We ran r2SCAN on La1 Rh1 Si1 [P2$_1$/c] and found that its plasma frequency is 1.96 eV, its rms Fermi velocity is 3.25 ×10⁵ m/s, its resistivity times mean free path is 44.4 ×10⁻¹⁶ Ω m², its lowest plasma frequency is 1.81 eV, its highest plasma frequency is 2.19 eV and its resistivity times mean free path along best axis is 35.9 ×10⁻¹⁶ Ω m².
When Sc3RuAl3Ge2 [P-62m] is calculated with r2SCAN, the nearest neighbours (Ru–Al) is 2.57 Å, the nearest neighbours (Al–Ge) is 2.61 Å and the nearest neighbours (Sc–Ru) is 2.79 Å.
When P42/mnm RuO2(100) on Pm-3m BaZrO3(100), fit 3 is calculated with r²SCAN+rVV10 (remark: this method failed a lab check: work of separation), the work of separation is 0.862 J/m².
When Ba3 N4 O9 Si6 [P3] is calculated with r2SCAN, the volume is 14.1 Å³ per atom.
We ran r²SCAN with HSE06 band edges on an interstitial hydrogen atom in orthorhombic iron ditelluride (defect formation energy minimized over growth conditions) and found that its formation energy with Fermi level at valence band top (charge +1) is 1.25 eV and its formation energy with Fermi level at valence band top (charge -1) is 2.88 eV.
When Bi1 O6 Pu1 Rb2 [Fm-3m] is calculated with r²SCAN+U, the field gradient Vzz (Rb) is 0.00 ×10²¹ V/m², the field gradient Vzz (O) is 8.31 ×10²¹ V/m², the field gradient's asymmetry (O) is 0.00, the quadrupole coupling size (O) is 5.15 MHz and the highest NQR line (O) is 1.54 MHz.
When sulvanite-type copper vanadium selenide is calculated with r2SCAN, the elastic constant (C11) is 79.3 GPa, the elastic constant (C12) is 19.8 GPa and the elastic constant (C44) is 20.0 GPa.
When holes in BaTi2O5 [C2] is calculated with r²SCAN + SOC, the Seebeck coefficient at 300 K (doping 1e+18 per cm³) is 659 μV/K, the Seebeck coefficient at 300 K (doping 1e+19 per cm³) is 460 μV/K, the Seebeck coefficient at 300 K (doping 1e+20 per cm³) is 262 μV/K and the Seebeck coefficient at 300 K (doping 1e+21 per cm³) is 72 μV/K.
When the (30-31) surface of BaPt3Cu2 [P6/mmm] is calculated with r2SCAN, the surface energy is 1.45 J/m².
We ran r²SCAN+rVV10 on Sr2BiBr [R-3m] and found that its energy of formation is -1.59 eV per atom.
When CaY3Mn4O12 [Pm] is calculated with r²SCAN+U (remark: metallic, and in good metals electrons carry most of the heat), the bulk over shear modulus is 2.52, the longitudinal sound speed is 7.14 km/s, the transverse sound speed is 3.63 km/s, the mean sound speed is 4.07 km/s, the Debye temperature is 544 K and the minimum lattice thermal conductivity is 1.6 W/(m K).
We ran r2SCAN on Al2 Mn1 S1 Se3 [P1] (600 K) and found that its frequency below which heat is carried in 100 nm grains (50%) is 48 cm-1 and its frequency below which heat is carried in 100 nm grains (90%) is 107 cm-1.
We ran r²SCAN + SOC on free holes in Bi1 Ge1 Te3 [P-31m] (remark: The undoped crystal's own electrons and holes change the coefficient by 10 μV/K or more up to 10¹⁸ per cm³ at 300 K, up to 10¹⁹ at 600 K and up to 10²⁰ at 900 K, and the second set's often at heavier doping and lower temperature too. Those values, of which some even have their sign reversed, hang on the gap, and on giving electrons and holes the same relaxation time. r2SCAN usually makes a gap too narrow. HSE06 gives these bands a gap of 0.08 eV) and found that its highest power factor over relaxation time (300 K) is 7.9 ×10¹⁰ W/(m K² s), its highest power factor over relaxation time (600 K) is 24 ×10¹⁰ W/(m K² s) and its highest power factor over relaxation time (900 K) is 42 ×10¹⁰ W/(m K² s).
When F6 Li3 Rh1 [R-3] is calculated with r2SCAN, the electrons per atom (filled shells, Rh 4d) is 7.1, the band centre from the valence band top (filled shells, Rh 4d) is -1.84 eV, the electrons per atom (filled shells, F 2p) is 5.7 and the band centre from the valence band top (filled shells, F 2p) is -4.27 eV.
We ran r²SCAN+rVV10 on Ba2 Te6 Y3 [C2/m] and found that its field gradient Vzz (Ba) is -3.91 ×10²¹ V/m², its field gradient's asymmetry (Ba) is 0.05, its quadrupole coupling size (Ba) is 22.3 MHz and its highest NQR line (Ba) is 11.1 MHz.
When silicon incorporated on the gallium sublattice in Al1 Cu2 Ga1 S2 Se2 [C2] (defect formation energy minimized over growth conditions) is calculated with r²SCAN with HSE06 band edges (remark: further charges may be stable), the formation energy with Fermi level in mid gap is 0.63 eV.